Simulation summary

r2SCAN predicts that delafossite CuO₂Sc (R-3m, No. 166) (T = 300 K) has an a-axis phonon thermal conductivity κ_ph of 20 W/mK, a lattice thermal conductivity along [010] of 20 W/mK and a κ_ph ∥ c of 30 W/mK.